## orthorhombic HfNb2Mn [Immm, #71]
MACE-MPA-0 (machine-learned potential) results
formation energy from the elements: -0.09 eV per atom

## hexagonal TbCo3B2 [P6/mmm, #191]
r2SCAN+rVV10 results
remark: 4f moments left out
magnetic moment: 0.00 μ_B/atom
measured: saturation moment per atom = 1.15 μB

## SrCeCuSeS2 [Cmcm]
r2SCAN results
energy above hull (E_hull): 14 meV per atom
E_coh per atom: 4.89 eV per atom
density ρ: 4.85 g/cm³

## pyrochlore neodymium ruthenate
r2SCAN results
vib. free energy (50 K): 62 meV per atom
vib. free energy (100 K): 60 meV per atom
vib. free energy (200 K): 51 meV per atom
vib. free energy (298 K): 34 meV per atom
vib. free energy (600 K): -56 meV per atom
vib. free energy (1000 K): -230 meV per atom